DFT results

- Zr4Cu2In5 [P2/m]: r2SCAN meta-GGA formation energy relative to the convex hull 35 meV atom⁻¹, E<sub>coh</sub> per atom 4.21 eV atom⁻¹, total DOS at the Fermi energy 0.68 per eV per atom, band value of the electronic specific heat coefficient 17.6 mJ/(mol K²), volumetric mass density 7.87 g/cm³
- CaAu<sub>4</sub>Zn<sub>2</sub>Al [R-3m]: r2SCAN meta-GGA formation energy relative to the convex hull 78 meV atom⁻¹, E<sub>coh</sub> per atom 3.23 eV atom⁻¹, total DOS at the Fermi energy 0.32 per eV per atom, band value of the electronic specific heat coefficient 6.00 mJ/(mol K²), volumetric mass density 11.09 g/cm³, formation energy E<sub>f</sub> calculated with spin–orbit coupling (SOC) -0.448 eV atom⁻¹
- Pd<sub>2</sub>Cu<sub>5</sub>Si [Pbam]: r2SCAN meta-GGA formation energy relative to the convex hull 58 meV atom⁻¹, E<sub>coh</sub> per atom 4.24 eV atom⁻¹, total DOS at the Fermi energy 0.30 per eV per atom, band value of the electronic specific heat coefficient 5.60 mJ/(mol K²), volumetric mass density 9.31 g/cm³
- LaYSi<sub>3</sub> [Cmcm]: r2SCAN meta-GGA formation energy relative to the convex hull 15 meV atom⁻¹, E<sub>coh</sub> per atom 5.19 eV atom⁻¹, total DOS at the Fermi energy 0.39 per eV per atom, band value of the electronic specific heat coefficient 4.60 mJ/(mol K²), volumetric mass density 4.80 g/cm³
- Zr<sub>6</sub>Pt<sub>7</sub>Ga<sub>16</sub> [Fm-3m]: r2SCAN meta-GGA formation energy relative to the convex hull 62 meV atom⁻¹, E<sub>coh</sub> per atom 4.84 eV atom⁻¹, total DOS at the Fermi energy 0.30 per eV per atom, band value of the electronic specific heat coefficient 20.3 mJ/(mol K²), volumetric mass density 10.46 g/cm³, formation energy E<sub>f</sub> calculated with spin–orbit coupling (SOC) -0.722 eV atom⁻¹
- Ba<sub>2</sub>IrPtAl<sub>4</sub> [Amm2]: r2SCAN meta-GGA formation energy relative to the convex hull 0.0 meV atom⁻¹, E<sub>coh</sub> per atom 4.68 eV atom⁻¹, total DOS at the Fermi energy 0.57 per eV per atom, band value of the electronic specific heat coefficient 10.80 mJ/(mol K²), volumetric mass density 6.58 g/cm³, formation energy E<sub>f</sub> calculated with spin–orbit coupling (SOC) -0.766 eV atom⁻¹
- YRhSn [Pnma]: r2SCAN meta-GGA formation energy relative to the convex hull 23 meV atom⁻¹, E<sub>coh</sub> per atom 5.20 eV atom⁻¹, total DOS at the Fermi energy 0.52 per eV per atom, band value of the electronic specific heat coefficient 3.69 mJ/(mol K²), volumetric mass density 8.01 g/cm³, formation energy E<sub>f</sub> calculated with spin–orbit coupling (SOC) -0.928 eV atom⁻¹
- HfTa<sub>4</sub>W [C2/m]: r2SCAN meta-GGA formation energy relative to the convex hull 91 meV atom⁻¹, E<sub>coh</sub> per atom 7.65 eV atom⁻¹, total DOS at the Fermi energy 1.17 per eV per atom, band value of the electronic specific heat coefficient 16.62 mJ/(mol K²), volumetric mass density 16.47 g/cm³, formation energy E<sub>f</sub> calculated with spin–orbit coupling (SOC) 0.044 eV atom⁻¹
- KAu<sub>4</sub>Sn<sub>2</sub> [I-4c2]: r2SCAN meta-GGA formation energy relative to the convex hull 23 meV atom⁻¹, E<sub>coh</sub> per atom 3.24 eV atom⁻¹, total DOS at the Fermi energy 0.30 per eV per atom, band value of the electronic specific heat coefficient 4.97 mJ/(mol K²), volumetric mass density 10.68 g/cm³, formation energy E<sub>f</sub> calculated with spin–orbit coupling (SOC) -0.229 eV atom⁻¹
- SrPt<sub>2</sub>Ge<sub>2</sub> [I4/mmm]: r2SCAN meta-GGA formation energy relative to the convex hull 33 meV atom⁻¹, E<sub>coh</sub> per atom 5.01 eV atom⁻¹, total DOS at the Fermi energy 0.47 per eV per atom, band value of the electronic specific heat coefficient 5.50 mJ/(mol K²), volumetric mass density 10.41 g/cm³, formation energy E<sub>f</sub> calculated with spin–orbit coupling (SOC) -0.802 eV atom⁻¹
- ZrAgZn<sub>2</sub> [Fm-3m]: r2SCAN meta-GGA formation energy relative to the convex hull 103 meV atom⁻¹, E<sub>coh</sub> per atom 3.05 eV atom⁻¹, total DOS at the Fermi energy 0.43 per eV per atom, band value of the electronic specific heat coefficient 4.00 mJ/(mol K²), volumetric mass density 8.25 g/cm³
- Tl<sub>2</sub>PaNpSe<sub>4</sub> [P2/m]: r2SCAN+rVV10 formation energy relative to the convex hull 74 meV atom⁻¹, E<sub>coh</sub> per atom 4.65 eV atom⁻¹, total DOS at the Fermi energy 0.36 per eV per atom, band value of the electronic specific heat coefficient 6.72 mJ/(mol K²), volumetric mass density 8.41 g/cm³, formation energy E<sub>f</sub> calculated with spin–orbit coupling (SOC) -1.177 eV atom⁻¹
- Y<sub>2</sub>RhIr [Fm-3m]: r2SCAN meta-GGA formation energy relative to the convex hull 0.0 meV atom⁻¹, E<sub>coh</sub> per atom 6.09 eV atom⁻¹, total DOS at the Fermi energy 0.35 per eV per atom, band value of the electronic specific heat coefficient 3.28 mJ/(mol K²), volumetric mass density 9.86 g/cm³, formation energy E<sub>f</sub> calculated with spin–orbit coupling (SOC) -0.877 eV atom⁻¹
- Ti2Ni2Rh [P4/mbm]: r2SCAN meta-GGA formation energy relative to the convex hull 95 meV atom⁻¹, E<sub>coh</sub> per atom 5.33 eV atom⁻¹, total DOS at the Fermi energy 0.96 per eV per atom, band value of the electronic specific heat coefficient 11.35 mJ/(mol K²), volumetric mass density 7.91 g/cm³
- HfSe [Pnma]: r2SCAN meta-GGA formation energy relative to the convex hull 100 meV atom⁻¹, E<sub>coh</sub> per atom 5.68 eV atom⁻¹, total DOS at the Fermi energy 0.27 per eV per atom, band value of the electronic specific heat coefficient 1.28 mJ/(mol K²), volumetric mass density 10.8 g/cm³, formation energy E<sub>f</sub> calculated with spin–orbit coupling (SOC) -1.226 eV atom⁻¹
- Y4PdIn3 [P4/mmm]: r2SCAN meta-GGA formation energy relative to the convex hull 51 meV atom⁻¹, E<sub>coh</sub> per atom 4.16 eV atom⁻¹, total DOS at the Fermi energy 0.50 per eV per atom, band value of the electronic specific heat coefficient 9.44 mJ/(mol K²), volumetric mass density 6.63 g/cm³
- MgPt<sub>2</sub>Sn<sub>2</sub> [Pmmn]: r2SCAN meta-GGA formation energy relative to the convex hull 52 meV atom⁻¹, E<sub>coh</sub> per atom 4.55 eV atom⁻¹, total DOS at the Fermi energy 0.29 per eV per atom, band value of the electronic specific heat coefficient 3.40 mJ/(mol K²), volumetric mass density 10.96 g/cm³, formation energy E<sub>f</sub> calculated with spin–orbit coupling (SOC) -0.596 eV atom⁻¹
- Ba<sub>2</sub>Pt<sub>4</sub>SnAs<sub>3</sub> [P-4m2]: r2SCAN meta-GGA formation energy relative to the convex hull 123 meV atom⁻¹, E<sub>coh</sub> per atom 4.67 eV atom⁻¹, total DOS at the Fermi energy 0.57 per eV per atom, band value of the electronic specific heat coefficient 13.4 mJ/(mol K²), volumetric mass density 10.64 g/cm³, formation energy E<sub>f</sub> calculated with spin–orbit coupling (SOC) -0.779 eV atom⁻¹
- V<sub>2</sub>CoRh [P4/mmm]: r2SCAN meta-GGA formation energy relative to the convex hull 79 meV atom⁻¹, E<sub>coh</sub> per atom 5.10 eV atom⁻¹, total DOS at the Fermi energy 1.02 per eV per atom, band value of the electronic specific heat coefficient 9.64 mJ/(mol K²), volumetric mass density 8.66 g/cm³
- MnPdSi [P-62m]: r2SCAN meta-GGA formation energy relative to the convex hull 1 meV atom⁻¹, E<sub>coh</sub> per atom 4.53 eV atom⁻¹, total DOS at the Fermi energy 0.22 per eV per atom, band value of the electronic specific heat coefficient 1.56 mJ/(mol K²), volumetric mass density 7.34 g/cm³
- Ca12Zn5In [Immm]: r2SCAN meta-GGA formation energy relative to the convex hull 14 meV atom⁻¹, E<sub>coh</sub> per atom 2.14 eV atom⁻¹, total DOS at the Fermi energy 0.67 per eV per atom, band value of the electronic specific heat coefficient 28.4 mJ/(mol K²), volumetric mass density 2.74 g/cm³
- Sr<sub>3</sub>Ni<sub>2</sub>Zn<sub>4</sub> [C2/m]: r2SCAN meta-GGA formation energy relative to the convex hull 79 meV atom⁻¹, E<sub>coh</sub> per atom 2.43 eV atom⁻¹, total DOS at the Fermi energy 0.54 per eV per atom, band value of the electronic specific heat coefficient 11.43 mJ/(mol K²), volumetric mass density 5.17 g/cm³
- WFeP<sub>2</sub> [P6<sub>3</sub>/mmc]: r2SCAN meta-GGA formation energy relative to the convex hull 25 meV atom⁻¹, E<sub>coh</sub> per atom 5.26 eV atom⁻¹, total DOS at the Fermi energy 0.33 per eV per atom, band value of the electronic specific heat coefficient 3.16 mJ/(mol K²), volumetric mass density 9.32 g/cm³, formation energy E<sub>f</sub> calculated with spin–orbit coupling (SOC) -0.395 eV atom⁻¹
- La4Ni3Sb8 [P-4m2]: r2SCAN+rVV10 formation energy relative to the convex hull 25 meV atom⁻¹, E<sub>coh</sub> per atom 4.50 eV atom⁻¹, total DOS at the Fermi energy 0.61 per eV per atom, band value of the electronic specific heat coefficient 21.4 mJ/(mol K²), volumetric mass density 7.35 g/cm³, formation energy E<sub>f</sub> calculated with spin–orbit coupling (SOC) -0.903 eV atom⁻¹
- Pd<sub>3</sub>Ge [Pnma]: r2SCAN meta-GGA formation energy relative to the convex hull 0.0 meV atom⁻¹, E<sub>coh</sub> per atom 4.48 eV atom⁻¹, total DOS at the Fermi energy 0.19 per eV per atom, band value of the electronic specific heat coefficient 1.76 mJ/(mol K²), volumetric mass density 10.74 g/cm³
- Cr2NiPt5 [Pbam]: r2SCAN meta-GGA formation energy relative to the convex hull 28 meV atom⁻¹, E<sub>coh</sub> per atom 5.32 eV atom⁻¹, total DOS at the Fermi energy 0.78 per eV per atom, band value of the electronic specific heat coefficient 14.80 mJ/(mol K²), volumetric mass density 16.5 g/cm³, formation energy E<sub>f</sub> calculated with spin–orbit coupling (SOC) -0.301 eV atom⁻¹
- Ga<sub>5</sub>Al<sub>2</sub> [P4/mbm]: r2SCAN meta-GGA formation energy relative to the convex hull 94 meV atom⁻¹, E<sub>coh</sub> per atom 2.96 eV atom⁻¹, total DOS at the Fermi energy 0.34 per eV per atom, band value of the electronic specific heat coefficient 5.60 mJ/(mol K²), volumetric mass density 5.49 g/cm³
- Ni4Rh2Pt3 [C2/m]: r2SCAN meta-GGA formation energy relative to the convex hull 63 meV atom⁻¹, E<sub>coh</sub> per atom 5.20 eV atom⁻¹, total DOS at the Fermi energy 0.96 per eV per atom, band value of the electronic specific heat coefficient 20.43 mJ/(mol K²), volumetric mass density 14.4 g/cm³, formation energy E<sub>f</sub> calculated with spin–orbit coupling (SOC) -0.028 eV atom⁻¹
- Sc<sub>3</sub>ZrPt<sub>12</sub> [P4/mmm]: r2SCAN meta-GGA formation energy relative to the convex hull 0.0 meV atom⁻¹, E<sub>coh</sub> per atom 6.50 eV atom⁻¹, total DOS at the Fermi energy 0.59 per eV per atom, band value of the electronic specific heat coefficient 22.2 mJ/(mol K²), volumetric mass density 16.79 g/cm³, formation energy E<sub>f</sub> calculated with spin–orbit coupling (SOC) -1.094 eV atom⁻¹
- TiNi<sub>4</sub>Cu [F-43m]: r2SCAN meta-GGA formation energy relative to the convex hull 79 meV atom⁻¹, E<sub>coh</sub> per atom 4.76 eV atom⁻¹, total DOS at the Fermi energy 0.59 per eV per atom, band value of the electronic specific heat coefficient 8.34 mJ/(mol K²), volumetric mass density 8.26 g/cm³
- NbIr [P2<sub>1</sub>/m]: r2SCAN meta-GGA formation energy relative to the convex hull 0.0 meV atom⁻¹, E<sub>coh</sub> per atom 7.37 eV atom⁻¹, total DOS at the Fermi energy 0.60 per eV per atom, band value of the electronic specific heat coefficient 2.86 mJ/(mol K²), volumetric mass density 14.73 g/cm³, formation energy E<sub>f</sub> calculated with spin–orbit coupling (SOC) -0.588 eV atom⁻¹ [experiment: NbIr (L1_0, P4/mmm): density 15.2 g/cm³]
- Th<sub>2</sub>CoB<sub>10</sub> [Pbam]: r2SCAN meta-GGA formation energy relative to the convex hull 0.0 meV atom⁻¹, E<sub>coh</sub> per atom 6.68 eV atom⁻¹, total DOS at the Fermi energy 0.18 per eV per atom, band value of the electronic specific heat coefficient 5.6 mJ/(mol K²), volumetric mass density 7.98 g/cm³, formation energy E<sub>f</sub> calculated with spin–orbit coupling (SOC) -0.639 eV atom⁻¹